Computed values

tetragonal ZrPt6Cd (P4/mmm)
functional: r2SCAN
NN Pt–Pt separation: 2.81 Å
minimum Zr–Pt interatomic distance: 2.81 Å
minimum Pt–Cd interatomic distance: 2.85 Å

Zn3Ga2Sn (C2/m)
functional: r2SCAN
minimum Zn–Ga interatomic distance: 2.62 Å
NN Zn–Zn separation: 2.68 Å
minimum Ga–Sn interatomic distance: 2.91 Å

tetragonal LaNi2GaSi (P4/nmm)
functional: r2SCAN
minimum Ni–Si interatomic distance: 2.35 Å
minimum Ni–Ga interatomic distance: 2.48 Å
minimum La–Ni interatomic distance: 3.13 Å

cubic K2NaIrH6 (Fm-3m)
functional: r2SCAN
minimum Ir–H interatomic distance: 1.68 Å
minimum Na–H interatomic distance: 2.33 Å
minimum K–H interatomic distance: 2.85 Å

rhombohedral Y6PoO12 (R-3)
functional: r2SCAN
minimum Po–O interatomic distance: 2.05 Å
minimum Y–O interatomic distance: 2.20 Å

cubic Fr2NaCeI6 (Fm-3m)
functional: r2SCAN+U
minimum Ce–I interatomic distance: 3.12 Å
minimum Na–I interatomic distance: 3.13 Å
minimum Fr–I interatomic distance: 4.42 Å

orthorhombic ScHf4Zr3 (Pmm2)
functional: r2SCAN
minimum Sc–Zr interatomic distance: 2.87 Å
NN Zr–Zr separation: 2.89 Å
minimum Hf–Zr interatomic distance: 2.95 Å
minimum Sc–Hf interatomic distance: 3.03 Å

TiTe3 (Cmcm)
functional: r2SCAN+rVV10
NN Te–Te separation: 2.79 Å
minimum Ti–Te interatomic distance: 2.83 Å

Ca2Pt2ZnIn3 (Cm)
functional: r2SCAN
minimum Pt–Zn interatomic distance: 2.68 Å
minimum Pt–In interatomic distance: 2.72 Å
minimum Ca–Pt interatomic distance: 2.90 Å

orthorhombic Mg2ZnSb2 (Ibam)
functional: r2SCAN
minimum Zn–Sb interatomic distance: 2.73 Å
minimum Mg–Sb interatomic distance: 2.89 Å

rhombohedral MgPt6Zn8 (R-3)
functional: r2SCAN
minimum Pt–Zn interatomic distance: 2.50 Å
minimum Mg–Pt interatomic distance: 2.63 Å

monoclinic MgFeGe2O6 (C2/c)
functional: r2SCAN+U
minimum Ge–O interatomic distance: 1.71 Å
minimum Mg–O interatomic distance: 2.02 Å
minimum Fe–O interatomic distance: 2.08 Å

pyrite-type SnO2
functional: r2SCAN
minimum Sn–O interatomic distance: 2.08 Å

rhombohedral ZnNiAl4O8 (R3m)
functional: r2SCAN+U
minimum Al–O interatomic distance: 1.90 Å
minimum Zn–O interatomic distance: 1.94 Å
minimum Ni–O interatomic distance: 1.95 Å

Mg4Pd2Zn (P4/mmm)
functional: r2SCAN
minimum Mg–Pd interatomic distance: 2.71 Å
minimum Mg–Zn interatomic distance: 2.77 Å

tetragonal CaMnRhSi2 (I-4m2)
functional: r2SCAN
minimum Mn–Si interatomic distance: 2.41 Å
minimum Rh–Si interatomic distance: 2.41 Å
minimum Ca–Si interatomic distance: 3.10 Å

orthorhombic LaSc2Zr (Pmmm)
functional: r2SCAN
NN Sc–Sc separation: 3.12 Å
minimum Sc–Zr interatomic distance: 3.19 Å
minimum La–Sc interatomic distance: 3.43 Å

tetragonal Sc3Rh2Cu (P4/mmm)
functional: r2SCAN
minimum Sc–Rh interatomic distance: 2.78 Å
minimum Sc–Cu interatomic distance: 2.80 Å

monoclinic Mn2VSe6 (C2/m)
functional: r2SCAN+rVV10
minimum Mn–Se interatomic distance: 2.47 Å
minimum V–Se interatomic distance: 2.51 Å

La6PtS5 (C2/m)
functional: r2SCAN+rVV10
minimum La–S interatomic distance: 2.93 Å
minimum La–Pt interatomic distance: 2.96 Å

monoclinic Sc8PdAu2 (C2/m)
functional: r2SCAN
minimum Sc–Au interatomic distance: 2.70 Å
minimum Sc–Pd interatomic distance: 2.73 Å

rhombohedral GaCrV3Se8 (R3m)
functional: r2SCAN
minimum Ga–Se interatomic distance: 2.42 Å
minimum V–Se interatomic distance: 2.45 Å
minimum Cr–Se interatomic distance: 2.50 Å

rhombohedral ordered Hf0.25Zr0.75S2 (R-3m)
functional: r2SCAN+rVV10
minimum Hf–S interatomic distance: 2.54 Å
minimum Zr–S interatomic distance: 2.56 Å

monoclinic KAu(SeO4)2 (C2/m)
functional: r2SCAN
minimum Se–O interatomic distance: 1.61 Å
minimum Au–O interatomic distance: 2.00 Å
minimum K–O interatomic distance: 2.72 Å

hexagonal YCd2 (P6/mmm)
functional: r2SCAN
NN Cd–Cd separation: 2.83 Å
minimum Y–Cd interatomic distance: 3.33 Å

Cu2NiTi3S8 (R-3m)
functional: r2SCAN
minimum Cu–S interatomic distance: 2.25 Å
minimum Ni–S interatomic distance: 2.41 Å
minimum Ti–S interatomic distance: 2.43 Å

monoclinic SrGaTaO5 (C2/c)
functional: r2SCAN
minimum Ga–O interatomic distance: 1.84 Å
minimum Ta–O interatomic distance: 1.96 Å
minimum Sr–O interatomic distance: 2.48 Å

tolbachite (CuCl2)
functional: r2SCAN+rVV10
minimum Cu–Cl interatomic distance: 2.28 Å

tetragonal Tl5AuCl8 (I-4)
functional: r2SCAN+rVV10
minimum Au–Cl interatomic distance: 2.31 Å
minimum Tl–Cl interatomic distance: 2.93 Å

tetragonal Mg8NiIn5 (I-4)
functional: r2SCAN
minimum Mg–Ni interatomic distance: 2.55 Å
minimum Mg–In interatomic distance: 2.88 Å

orthorhombic BaPtIn4 (Pmma)
functional: r2SCAN
minimum Pt–In interatomic distance: 2.64 Å
minimum Ba–Pt interatomic distance: 3.42 Å

Rb2USCl5 (I4mm)
functional: r2SCAN+U
minimum U–S interatomic distance: 2.40 Å
minimum U–Cl interatomic distance: 2.60 Å
minimum Rb–Cl interatomic distance: 3.66 Å